Calculated properties

At the DFT-r2SCAN level, orthorhombic Sc3GeSe2 (Immm) shows a phonon energy ħω below which 50% of the resistivity ρ(77 K) arises of 20 meV. According to DFT-r2SCAN, Zr3CuO (Cmcm) has a phonon energy ħω below which 50% of the resistivity ρ(77 K) arises of 12 meV. At the PBEsol with spin–orbit coupling level, half-Heusler PtMgSb (F-43m) shows a phonon energy ħω below which 50% of the resistivity ρ(77 K) arises of 9.6 meV. According to PBEsol with spin–orbit coupling, rhombohedral intermetallic Ca2Pt3Zn (R-3m) has a phonon energy ħω below which 50% of the resistivity ρ(77 K) arises of 11 meV.